{"compound": "BiSc2MoO8", "space_group": "Cmmm", "method": "r2SCAN meta-GGA", "imaginary part of the interband dielectric function at 0.5 eV": 0.00, "imaginary part of the interband dielectric function at 0.75 eV": 0.00, "imaginary part of the interband dielectric function at 1 eV": 0.00, "imaginary part of the interband dielectric function at 1.25 eV": 0.01, "imaginary part of the interband dielectric function at 1.5 eV": 0.07, "imaginary part of the interband dielectric function at 2 eV": 1.1}
{"compound": "yttrium iron cobalt silicide (Y2FeCo3Si4)", "space_group": "P-4m2, No. 115", "method": "r2SCAN meta-GGA", "imaginary part of the interband dielectric function at 0.5 eV": 41, "imaginary part of the interband dielectric function at 0.75 eV": 37, "imaginary part of the interband dielectric function at 1 eV": 25, "imaginary part of the interband dielectric function at 1.25 eV": 18, "imaginary part of the interband dielectric function at 1.5 eV": 18, "imaginary part of the interband dielectric function at 2 eV": 13}
{"compound": "SrAu2Sn intermetallic", "space_group": "Pnma, No. 62", "method": "r2SCAN meta-GGA", "imaginary part of the interband dielectric function at 3 eV": 11, "imaginary part of the interband dielectric function at 5 eV": 4.9}
{"compound": "FeRh2Zn intermetallic", "space_group": "P4/mmm, No. 123", "method": "r2SCAN meta-GGA", "imaginary part of the interband dielectric function at 0.5 eV": 43, "imaginary part of the interband dielectric function at 0.75 eV": 42, "imaginary part of the interband dielectric function at 1 eV": 34, "imaginary part of the interband dielectric function at 1.25 eV": 39, "imaginary part of the interband dielectric function at 1.5 eV": 40, "imaginary part of the interband dielectric function at 2 eV": 31}
{"compound": "Sc3Ag4Ga2 intermetallic", "space_group": "C2/m, No. 12", "method": "r2SCAN meta-GGA", "imaginary part of the interband dielectric function at 0.5 eV": 70, "imaginary part of the interband dielectric function at 0.75 eV": 41, "imaginary part of the interband dielectric function at 1 eV": 31, "imaginary part of the interband dielectric function at 1.25 eV": 24, "imaginary part of the interband dielectric function at 1.5 eV": 18, "imaginary part of the interband dielectric function at 2 eV": 13}
{"compound": "Fe2Ni", "space_group": "P-3m1", "method": "r2SCAN meta-GGA", "imaginary part of the interband dielectric function at 0.5 eV": 33, "imaginary part of the interband dielectric function at 0.75 eV": 23, "imaginary part of the interband dielectric function at 1 eV": 17, "imaginary part of the interband dielectric function at 1.25 eV": 19, "imaginary part of the interband dielectric function at 1.5 eV": 26, "imaginary part of the interband dielectric function at 2 eV": 20}
{"compound": "Ca2GaN", "space_group": "Cmcm", "method": "r2SCAN meta-GGA", "imaginary part of the interband dielectric function at 0.5 eV": 23, "imaginary part of the interband dielectric function at 0.75 eV": 31, "imaginary part of the interband dielectric function at 1 eV": 9.7, "imaginary part of the interband dielectric function at 1.25 eV": 5.9, "imaginary part of the interband dielectric function at 1.5 eV": 7.5, "imaginary part of the interband dielectric function at 2 eV": 13}
{"compound": "hafnium chromium boride (HfCrB2)", "space_group": "Amm2, No. 38", "method": "r2SCAN meta-GGA", "imaginary part of the interband dielectric function at 3 eV": 15, "imaginary part of the interband dielectric function at 5 eV": 12}
{"compound": "La2Ni9Al16 intermetallic", "space_group": "Immm, No. 71", "method": "r2SCAN meta-GGA", "imaginary part of the interband dielectric function at 3 eV": 17, "imaginary part of the interband dielectric function at 5 eV": 9.7}
{"compound": "SnYOSe2", "space_group": "P4/nmm, No. 129", "method": "r2SCAN+rVV10", "imaginary part of the interband dielectric function at 0.5 eV": 0.00, "imaginary part of the interband dielectric function at 0.75 eV": 0.08, "imaginary part of the interband dielectric function at 1 eV": 0.17, "imaginary part of the interband dielectric function at 1.25 eV": 0.34, "imaginary part of the interband dielectric function at 1.5 eV": 1.2, "imaginary part of the interband dielectric function at 2 eV": 1.7}
{"compound": "Mg14GaSn intermetallic", "space_group": "Amm2, No. 38", "method": "r2SCAN meta-GGA", "imaginary part of the interband dielectric function at 0.5 eV": 205, "imaginary part of the interband dielectric function at 0.75 eV": 146, "imaginary part of the interband dielectric function at 1 eV": 75, "imaginary part of the interband dielectric function at 1.25 eV": 45, "imaginary part of the interband dielectric function at 1.5 eV": 27, "imaginary part of the interband dielectric function at 2 eV": 13}
{"compound": "Mg2ZrZn", "space_group": "Pmmm", "method": "r2SCAN meta-GGA", "imaginary part of the interband dielectric function at 3 eV": 11, "imaginary part of the interband dielectric function at 5 eV": 10}
{"compound": "L12 Ir3Pa", "method": "r2SCAN meta-GGA", "imaginary part of the interband dielectric function at 3 eV": 15, "imaginary part of the interband dielectric function at 5 eV": 15}
{"compound": "Ca2LaMg9 intermetallic", "space_group": "R-3m, No. 166", "method": "r2SCAN meta-GGA", "imaginary part of the interband dielectric function at 3 eV": 7.2, "imaginary part of the interband dielectric function at 5 eV": 2.5}
{"compound": "yttrium silver copper telluride (YAgCuTe3)", "space_group": "P21/m, No. 11", "method": "r2SCAN+rVV10", "imaginary part of the interband dielectric function at 0.5 eV": 30, "imaginary part of the interband dielectric function at 0.75 eV": 12, "imaginary part of the interband dielectric function at 1 eV": 8.7, "imaginary part of the interband dielectric function at 1.25 eV": 4.7, "imaginary part of the interband dielectric function at 1.5 eV": 3.6, "imaginary part of the interband dielectric function at 2 eV": 6.0}
{"compound": "Dy2Au2In intermetallic", "space_group": "P4/mbm, No. 127", "method": "r2SCAN meta-GGA", "imaginary part of the interband dielectric function at 0.5 eV": 56, "imaginary part of the interband dielectric function at 0.75 eV": 50, "imaginary part of the interband dielectric function at 1 eV": 38, "imaginary part of the interband dielectric function at 1.25 eV": 30, "imaginary part of the interband dielectric function at 1.5 eV": 25, "imaginary part of the interband dielectric function at 2 eV": 12}
{"compound": "WRh8 intermetallic", "space_group": "I4/mmm, No. 139", "method": "r2SCAN meta-GGA", "imaginary part of the interband dielectric function at 0.5 eV": 200, "imaginary part of the interband dielectric function at 0.75 eV": 103, "imaginary part of the interband dielectric function at 1 eV": 69, "imaginary part of the interband dielectric function at 1.25 eV": 62, "imaginary part of the interband dielectric function at 1.5 eV": 51, "imaginary part of the interband dielectric function at 2 eV": 42}
{"compound": "Zr6MoBi2 intermetallic", "space_group": "P-62m, No. 189", "method": "r2SCAN meta-GGA", "imaginary part of the interband dielectric function at 3 eV": 16, "imaginary part of the interband dielectric function at 5 eV": 11}
{"compound": "strontium yttrium iridium oxide (Sr2YIrO6)", "space_group": "Fm-3m, No. 225", "method": "r2SCAN meta-GGA", "imaginary part of the interband dielectric function at 0.5 eV": 2.0, "imaginary part of the interband dielectric function at 0.75 eV": 0.39, "imaginary part of the interband dielectric function at 1 eV": 0.08, "imaginary part of the interband dielectric function at 1.25 eV": 0.01, "imaginary part of the interband dielectric function at 1.5 eV": 0.00, "imaginary part of the interband dielectric function at 2 eV": 0.26}
{"compound": "calcium palladium zinc silicide (Ca2Pd3ZnSi4)", "space_group": "P-4m2, No. 115", "method": "r2SCAN meta-GGA", "imaginary part of the interband dielectric function at 0.5 eV": 64, "imaginary part of the interband dielectric function at 0.75 eV": 40, "imaginary part of the interband dielectric function at 1 eV": 25, "imaginary part of the interband dielectric function at 1.25 eV": 24, "imaginary part of the interband dielectric function at 1.5 eV": 17, "imaginary part of the interband dielectric function at 2 eV": 9.6}
{"compound": "Ba2CaBiO5", "space_group": "Cmc21", "method": "r2SCAN meta-GGA", "imaginary part of the interband dielectric function at 0.5 eV": 0.00, "imaginary part of the interband dielectric function at 0.75 eV": 0.00, "imaginary part of the interband dielectric function at 1 eV": 0.04, "imaginary part of the interband dielectric function at 1.25 eV": 0.76, "imaginary part of the interband dielectric function at 1.5 eV": 0.57, "imaginary part of the interband dielectric function at 2 eV": 0.36}
{"compound": "LaMg3 intermetallic", "space_group": "P63/mmc, No. 194", "method": "r2SCAN meta-GGA", "imaginary part of the interband dielectric function at 0.5 eV": 82, "imaginary part of the interband dielectric function at 0.75 eV": 51, "imaginary part of the interband dielectric function at 1 eV": 29, "imaginary part of the interband dielectric function at 1.25 eV": 27, "imaginary part of the interband dielectric function at 1.5 eV": 24, "imaginary part of the interband dielectric function at 2 eV": 21}
{"compound": "hafnium gallium silicide (Hf2GaSi)", "space_group": "P21/m, No. 11", "method": "r2SCAN meta-GGA", "imaginary part of the interband dielectric function at 3 eV": 14, "imaginary part of the interband dielectric function at 5 eV": 11}
{"compound": "scandium gold carbide (Sc3AuC)", "space_group": "P-6, No. 174", "method": "r2SCAN meta-GGA", "imaginary part of the interband dielectric function at 3 eV": 7.9, "imaginary part of the interband dielectric function at 5 eV": 5.6}
{"compound": "NiPtCuZn intermetallic", "space_group": "F-43m, No. 216", "method": "r2SCAN meta-GGA", "imaginary part of the interband dielectric function at 0.5 eV": 27, "imaginary part of the interband dielectric function at 0.75 eV": 42, "imaginary part of the interband dielectric function at 1 eV": 37, "imaginary part of the interband dielectric function at 1.25 eV": 31, "imaginary part of the interband dielectric function at 1.5 eV": 26, "imaginary part of the interband dielectric function at 2 eV": 22}
{"compound": "Mg4HfPt5 intermetallic", "space_group": "P4/mmm, No. 123", "method": "r2SCAN meta-GGA", "imaginary part of the interband dielectric function at 3 eV": 8.5, "imaginary part of the interband dielectric function at 5 eV": 6.5}
{"compound": "ordered PdIn0.5Al0.5", "space_group": "P21, No. 4", "method": "r2SCAN meta-GGA", "imaginary part of the interband dielectric function at 3 eV": 11, "imaginary part of the interband dielectric function at 5 eV": 5.9}
{"compound": "yttrium aluminum sulfide (Y6AlS4)", "space_group": "Cmcm, No. 63", "method": "r2SCAN meta-GGA", "imaginary part of the interband dielectric function at 0.5 eV": 61, "imaginary part of the interband dielectric function at 0.75 eV": 39, "imaginary part of the interband dielectric function at 1 eV": 29, "imaginary part of the interband dielectric function at 1.25 eV": 23, "imaginary part of the interband dielectric function at 1.5 eV": 16, "imaginary part of the interband dielectric function at 2 eV": 10}
{"compound": "ordered BaMg0.5Zn3.5", "space_group": "P-4m2, No. 115", "method": "r2SCAN meta-GGA", "imaginary part of the interband dielectric function at 3 eV": 9.6, "imaginary part of the interband dielectric function at 5 eV": 3.6}
{"compound": "Ni2TiGa intermetallic", "space_group": "P63/mmc, No. 194", "method": "r2SCAN meta-GGA", "imaginary part of the interband dielectric function at 0.5 eV": 14, "imaginary part of the interband dielectric function at 0.75 eV": 28, "imaginary part of the interband dielectric function at 1 eV": 39, "imaginary part of the interband dielectric function at 1.25 eV": 34, "imaginary part of the interband dielectric function at 1.5 eV": 31, "imaginary part of the interband dielectric function at 2 eV": 20}
{"compound": "Ca2Au3Ga6 intermetallic", "space_group": "P-62m, No. 189", "method": "r2SCAN meta-GGA", "imaginary part of the interband dielectric function at 0.5 eV": 62, "imaginary part of the interband dielectric function at 0.75 eV": 57, "imaginary part of the interband dielectric function at 1 eV": 60, "imaginary part of the interband dielectric function at 1.25 eV": 46, "imaginary part of the interband dielectric function at 1.5 eV": 29, "imaginary part of the interband dielectric function at 2 eV": 19}
{"compound": "CsCuPaS4", "space_group": "P21/m", "method": "r2SCAN+rVV10", "imaginary part of the interband dielectric function at 0.5 eV": 0.00, "imaginary part of the interband dielectric function at 0.75 eV": 0.37, "imaginary part of the interband dielectric function at 1 eV": 2.1, "imaginary part of the interband dielectric function at 1.25 eV": 2.7, "imaginary part of the interband dielectric function at 1.5 eV": 4.0, "imaginary part of the interband dielectric function at 2 eV": 9.2}